compound & space group & theory & result \\
\hline
MgCd3Te4 & Amm2 & LDA & calculated lowest direct band-gap energy E$_{dir}$ 0.766 eV \\
Sc$_4$SiSe$_3$ & Cmmm & HSE06 & E$_f$ -1.6 eV/atom \\